Computed values

Within r2SCAN, Na3CmF8 in I4/mmm is found to have a μ_Cm of 5.20 Bohr magnetons and a F magnetic moment of -0.08 Bohr magnetons.

Within r2SCAN, HfPt2Si in No. 63 is found to have a ρλ product along the least favorable axis of 34.8 ×10⁻¹⁶ Ω m².

Within r2SCAN+rVV10, tetragonal lead(II) oxide (+0.8% uniaxial strain along [100]) is found to have an energy relative to the unstrained structure of 0.005 meV per atom and a uniaxial stress (tension positive) of 0.011 GPa.

IrLa6O12 in No. 148 was studied in r2SCAN, where its largest local moment equals 1.22 Bohr magnetons, its saturation magnetic polarisation J_s equals 0.00 T and its energy by which FM order is favored over the best competing order equals -1 meV per magnetic atom.

Within PBEsol, PtCo4W in No. 216 is found to have a C44 of 137.9 GPa, a maximum spin magnetic moment on a single atom of 0.704 Bohr magnetons, a Poisson's ratio (Voigt–Reuss–Hill average) of 0.294, a longitudinal sound velocity v_l (polycrystalline) of 5.655 km s⁻¹, an isotropic aggregate V_S of 3.055 km s⁻¹ and a Debye temperature from elastic wave velocities of 448.7 K.

AlZrAu2 in No. 123 (on the lattice of Au2AgAl) was studied in WC (remark: doubtful), where its density of states N(E) averaged over approximately E_F ± 0.2 eV equals 0.640 states/eV per atom and its average v_F equals 5.430 10⁵ m/s.

Within r2SCAN, Bi4Rh3Ca2 in No. 69 is found to have a V_zz at the Ca nucleus of 2.89 ×10²¹ V/m², a η_Q(Ca) of 0.28, a magnitude of e²qQ/h at the Ca site of 2.85 MHz, a maximum calcium nuclear quadrupole resonance (NQR) frequency of 0.605 MHz, a V_zz at the Bi nucleus of -47.1 ×10²¹ V/m² and a η_Q(Bi) of 0.17.

CuRbSbCl6 in No. 1 was studied in r2SCAN+rVV10, where its convex hull distance ΔE_hull equals 56 meV per atom, its atomisation energy per atom equals 2.98 eV/atom, its density ρ equals 3.37 g cm⁻³ and its ΔH_f (incl. SOC) equals -1.237 eV/atom.

copper hydride in No. 186 was studied in BLYP, where its bulk modulus K equals 91 GPa. In the lab, it shows a bulk modulus of 72.5 GPa (298 K, DAC XRD compression).

C11H9CeN2O7 in No. 2 was studied in r2SCAN+rVV10, where its calculated monolayer bandgap E_g equals 0.85 eV and its calculated smallest vertical gap between same-spin bands of the free-standing layer equals 0.86 eV.

AlIr4Sc2Si3 in No. 115 was studied in r2SCAN, where its reflectivity for light of wavelength 450 nm equals 49 %, its reflectivity for light of wavelength 550 nm equals 46 %, its reflectivity for light of wavelength 633 nm equals 51 % and its reflectivity for light of wavelength 650 nm equals 50 %.

Within HSE06, PbCsPO4 in No. 62 is found to have a calculated VBM–CBM gap of 5.30 eV.

Within r2SCAN + SOC, MnSr2N3 in No. 2 is found to have a magnetocrystalline anisotropy energy per unit volume of 0.019 MJ/m³ and an E_MAE of 0.011 meV per magnetic atom.

Within r2SCAN+U, VMgLa2O6 in No. 14 is found to have a lanthanum 5d occupation number per atom of 1.1, a centre of gravity of the occupied La 5d states with respect to the top of the valence band of -3.96 eV, a lanthanum 4f occupation number per atom of 0.2, a centre of gravity of the occupied La 4f states with respect to the top of the valence band of -2.97 eV, a vanadium 3d occupation number per atom of 2.9 and a centre of gravity of the occupied V 3d states with respect to the top of the valence band of -3.66 eV.

Within r2SCAN, Zn2PtZr in No. 63 is found to have a magnitude of e²qQ/h at the Zn site of 8.31 MHz and a maximum zinc nuclear quadrupole resonance (NQR) frequency of 2.30 MHz.

Within r2SCAN, RuMgY in No. 189 is found to have an average Y Bader charge of 1.50 e, an average Mg Bader charge of 1.42 e and an average Ru Bader charge of -2.92 e.

The C_Si–H_i center in quartz (silica) in No. 154 was studied in HSE06 (remark: some electrons of C_Si(-2) may be the host's own; the host may rearrange around C_Si(-2)), where its pair binding energy (Fermi energy at the conduction band edge, positive = bound) equals 1.20 eV.

The (001) surface of Li2O in Pnma (ending in Li over O) was studied in r2SCAN, where its calculated energy gap at the surface equals 3.04 eV.

Electrons in the conduction band of lithium monosilicide in No. 88 was studied in HSE06 + SOC, where its (S²σ/τ)_max at T = 300 K equals 15 ×10¹⁰ W/(m K² s), its (S²σ/τ)_max at T = 600 K equals 43 ×10¹⁰ W/(m K² s) and its (S²σ/τ)_max at T = 900 K equals 72 ×10¹⁰ W/(m K² s).

Within PET-OMAD-S (machine-learned potential), Ge2SnTeS3 in Cm is found to have an isotropic aggregate V_S of 2.000 km s⁻¹ and a Debye temperature from elastic wave velocities of 230.4 K.

Within r2SCAN+U, Nb2Mn4O9 in No. 165 (at 600 K) is found to have a 50% thermal conductivity accumulation frequency at 100 nm grain size of 71 1/cm and a 90% thermal conductivity accumulation frequency at 100 nm grain size of 199 1/cm.

A (110) slab of WSc3O7 in No. 20 (terminated by half a layer of O over 2 O and O, from the bulk band edges) was studied in HSE06, where its CBM depth below vacuum equals 4.26 eV.

AuPtLa in No. 44 was studied in r2SCAN, where its volume per atom equals 23.4 Å³/atom.

Within HSE06, Ni4PtIrSi6 in No. 25 is found to have a density of states N(E) averaged over approximately E_F ± 0.4 eV of 0.165 states/eV per atom.